DFT results

[GLLB-SC] cubic cadmium difluoride: average electron effective mass = 0.47 m0; vs measured: electron mass = 0.4 m_e
[GGA-PBEsol] rock-salt CaS in Fm-3m, at 3 GPa: average electron effective mass = 0.38 m0